Simulation summary

## TaWSi4 in #123
r²SCAN results
unit cell volume (6 atoms): 83.52 Å³

## Ho8Nd4Mn5Bi in #71
PBE results
unit-cell volume (36 atoms): 939.2 Å³
volume per atom: 26.09 Å³

## FeTi2Si2 in #12
r²SCAN results
unit cell volume (20 atoms): 277.0 Å³

## PbCdSe2 in #122
HSE06 results
unit cell volume (16 atoms): 547.3 Å³

## MoReS4 in #187
LDA results
cell volume V (Z = 1): 99.74 Å³

## BaPt2In3 in #12
r²SCAN results
unit-cell volume (Z = 6): 865.4 Å³

## Ba2LuHO3 in #129
r²SCAN+rVV10 results
volume of the unit cell (14 atoms): 254.1 Å³
volume per atom: 18.15 Å³

## VNbC2 in #174
r²SCAN results
volume of the unit cell: 131.1 Å³
number of formula units Z: 3

## InAlO3 in R32
LDA results
volume of the conventional unit cell (hexagonal axes): 310.0 Å³
number of formula units Z: 6

## hexagonal La2O3 in P-3m1
r²SCAN+U results
volume of the unit cell: 82.15 Å³
number of formula units Z: 1
volume per atom: 16.43 Å³

## V4Co4SiGe3 in #215
PET-OMat-S (machine-learned potential) results
unit cell volume: 165.3 Å³
number of atoms in the cell: 12

## Ga5AlN6 in #25
PBEsol results
unit cell volume: 134.7 Å³
number of formula units Z: 1
volume per atom: 11.22 Å³